Calculated properties

TaRu4 (I4/m) by MACE-MPA-0 (machine-learned potential) => unit cell volume 147.0 Å³, number of atoms in the cell 10, volume per atom 14.70 Å³
Pd$_3$Se$_2$ (R32, No. 155) by HSEsol => cell volume V (hexagonal axes, Z = 3) 272.0 Å³
Sr4Zn (I4/mmm) by DFT (r2SCAN) => cell volume V 446.5 Å³, number of atoms in the cell 10, volume per atom 44.65 Å³
Pt$_6$CrV (P4/mmm, No. 123) by DFT (r2SCAN) => unit cell volume 118.2 Å³, number of atoms in the cell 8
Zn$_3$MgGe$_4$As$_8$ (P1, No. 1) by DFT (PBEsol) => unit cell volume 366.6 Å³, number of formula units Z 1
AgTe (F-43m) by PET-OMat-S (machine-learned potential) => volume of the unit cell (Z = 4) 254.0 Å³
ZnGe$_2$O$_5$ (Cmcm, No. 63) by DFT (r2SCAN) => volume of the conventional unit cell 341.3 Å³, number of atoms in the cell 32
Nb$_2$Al$_2$Sr$_3$BaO$_{12}$ (I4mm, No. 107) by DFT (PBEsol) => cell volume V (40 atoms) 485.1 Å³, volume per atom 12.13 Å³
SnGe (F-43m) by DFT (r2SCAN) => cell volume (8 atoms) 230.2 Å³, volume per atom 28.78 Å³
Mg$_2$SeI$_2$ (R$\bar{3}$m, No. 166) by rev-vdW-DF2 => cell volume (hexagonal axes) 423.0 Å³, number of formula units Z 3
LiAlSi (Pnma) by LAK => volume of the conventional unit cell 205.7 Å³, number of formula units Z 4
IrRu (R$\bar{3}$m, No. 166) by DFT (PBEsol) => unit cell volume (hexagonal axes, Z = 6) 164.7 Å³
Ag$_2$O (Ibam, No. 72) by DFT (r2SCAN) => unit-cell volume (Z = 8) 396.7 Å³, volume per atom 16.53 Å³
Ga$_2$B$_2$N$_3$Sb (R3m, No. 160) by DFT (PBEsol) => unit-cell volume (hexagonal axes) 279.1 Å³, number of formula units Z 3
Ti$_4$Si$_3$Ge (P2/m, No. 10) by DFT (PBE) => conventional cell volume 120.6 Å³, number of formula units Z 1, volume per atom 15.08 Å³
Pa$_3$CeCs$_3$Se$_8$ (R$\bar{3}$m, No. 166) by r2SCAN+rVV10 => volume of the unit cell (hexagonal axes, Z = 3) 1580 Å³
RuSnGe (F$\bar{4}$3m, No. 216) by DFT (PBEsol) => cell volume V 227.7 Å³, number of formula units Z 4
Al$_2$Ni$_2$O$_5$ (Pmma, No. 51) by r2SCAN+U => volume of the unit cell 676.8 Å³, number of atoms in the cell 72
Ga$_3$Co$_3$Fe$_3$Ti$_2$Hf (Imm2, No. 44) by hybrid DFT (HSE06) => unit cell volume (24 atoms) 295.8 Å³
Pb$_4$SSe$_2$Te (Pm, No. 6) by PET-OMat-S (machine-learned potential) (remark: doubtful: it relaxed to a cell whose proportions differ from the given one's by over 8%) => volume of the conventional unit cell 299.4 Å³, number of atoms in the cell 8, volume per atom 37.43 Å³
SrO (Pm-3m) by DFT (r2SCAN) => cell volume (2 atoms) 29.88 Å³, volume per atom 14.94 Å³
RuNi5Si6 (Pmm2) by PET-OMat-S (machine-learned potential) (remark: doubtful: it relaxed to a cell whose proportions differ from the given one's by over 8%) => unit cell volume 142.7 Å³, number of formula units Z 1
Co$_4$Fe$_8$Si$_3$Ge (P$\bar{4}$3m, No. 215) by DFT (r2SCAN) => unit cell volume 175.5 Å³, number of formula units Z 1
Nb$_2$Si (I4/mcm, No. 140) by DFT (r2SCAN) => unit cell volume 195.6 Å³, number of atoms in the cell 12
Al$_2$Hf$_5$C$_3$ (R$\bar{3}$m, No. 166) by DFT (PBEsol) => cell volume V (hexagonal axes, 30 atoms) 465.0 Å³
TiLa$_2$BaO$_6$ (R32, No. 155) by PET-MAD-S 1.6+D3(BJ) (machine-learned potential) => conventional cell volume (hexagonal axes, Z = 3) 527.3 Å³
Al$_{15}$Ga$_3$Cu$_2$La$_5$ (I4mm, No. 107) by DFT (r2SCAN) => volume of the conventional unit cell (Z = 2) 1012 Å³
In$_3$PAs$_2$ (C222$_1$, No. 20) by SevenNet-0 (machine-learned potential) => unit cell volume 680.2 Å³, number of atoms in the cell 24
Ir$_4$MoHf$_5$ (P4/mmm, No. 123) by SevenNet-l3i5 (machine-learned potential) => unit cell volume (10 atoms) 179.6 Å³
NaInS2 (R-3m) by DFT (PBEsol) => unit cell volume (hexagonal axes, 12 atoms) 248.7 Å³
Zn$_4$S$_3$Se (Imm2, No. 44) by rev-vdW-DF2 => cell volume V 310.5 Å³, number of formula units Z 2
FeCr$_2$Mo$_3$B (Fd$\bar{3}$m, No. 227) by DFT (PBE) => conventional cell volume 1425 Å³, number of formula units Z 16, volume per atom 12.72 Å³